MACE-MPA-0 (machine-learned potential) run on rocksalt LiI, -1% uniaxial strain along [001] finished: energy relative to the unstrained structure = 0.202 meV per atom, uniaxial tensile stress (negative in compression) = -0.237 GPa
PBEsol+D3 run on β-Sn3N4, +3% biaxial strain in the (0001) plane finished: energy relative to the unstrained structure = 19.05 meV per atom, avg. in-plane stress (+ = tension) = 5.869 GPa
MACE-MPA-0 (machine-learned potential) run on AlB2-type ZrB2, +1% biaxial strain in the (10-10) plane finished: energy relative to the unstrained structure = 3.868 meV per atom, avg. in-plane stress (+ = tension) = 5.906 GPa
Stillinger-Weber (force field) run on zinc-blende ZnS (space group F-43m), +3% uniaxial strain along [001] finished: energy relative to the unstrained structure = 2.838 meV per atom, uniaxial tensile stress (negative in compression) = 1.551 GPa
PBE+D3(BJ) run on Na2HgO2 (space group I4/mmm, tetragonal), -3% biaxial strain in the (001) plane finished: energy relative to the unstrained structure = 9.786 meV per atom, avg. in-plane stress (+ = tension) = -3.449 GPa
revTPSS run on Sc2GeHfO7 (space group Cm, monoclinic), +1% biaxial strain in the (001) plane finished: energy relative to the unstrained structure = 1.396 meV per atom, avg. in-plane stress (+ = tension) = 1.960 GPa
r2SCAN run on MgGeN2 (space group P3m1, trigonal), -1.5% biaxial strain in the (0001) plane finished: energy relative to the unstrained structure = 6.304 meV per atom, avg. in-plane stress (+ = tension) = -5.550 GPa
PET-OMat-S (machine-learned potential) run on LaIrSi3 (space group I4mm), -2% biaxial strain in the (001) plane finished: energy relative to the unstrained structure = 9.845 meV per atom, avg. in-plane stress (+ = tension) = -4.511 GPa
LDA run on Y3BiO4Se2 (space group Amm2), +0.5% biaxial strain in the (010) plane finished: energy relative to the unstrained structure = 0.505 meV per atom, avg. in-plane stress (+ = tension) = 0.942 GPa
PET-OMAD-S (machine-learned potential) run on ScTaC2 (space group R-3m, rhombohedral), +1.6% biaxial strain in the (0001) plane finished: energy relative to the unstrained structure = 8.537 meV per atom, avg. in-plane stress (+ = tension) = 7.302 GPa
PBEsol+SOC run on AlBPSb (space group P3m1), +0.8% uniaxial strain along [0001] finished: energy relative to the unstrained structure = 0.797 meV per atom, uniaxial tensile stress (negative in compression) = 1.679 GPa
PET-OMat-S (machine-learned potential) run on Ag8Cu7Al (space group P3m1), +0.75% uniaxial strain along [11-20] finished: energy relative to the unstrained structure = 0.203 meV per atom, uniaxial tensile stress (negative in compression) = 0.566 GPa
Tersoff (force field) run on B4 ZnO, +3.6% biaxial strain in the (0001) plane, other dimensions held finished: energy relative to the unstrained structure = 29.15 meV per atom, avg. in-plane stress (+ = tension) = 10.23 GPa
PET-OMat-S (machine-learned potential) run on T2-MgAl2C2 (space group P-3m1, trigonal), +1.6% biaxial strain in the (11-20) plane finished: energy relative to the unstrained structure = 5.027 meV per atom, avg. in-plane stress (+ = tension) = 4.470 GPa
PET-OMat-S (machine-learned potential) run on GaAl2P2Sb (space group P3m1, trigonal), +3% uniaxial strain along [0001], other dimensions held finished: energy relative to the unstrained structure = 8.698 meV per atom, uniaxial tensile stress (negative in compression) = 3.822 GPa
PBEsol run on MgZnO2 (space group R-3m), -1.5% biaxial strain in the (11-20) plane finished: energy relative to the unstrained structure = 4.941 meV per atom, avg. in-plane stress (+ = tension) = -5.359 GPa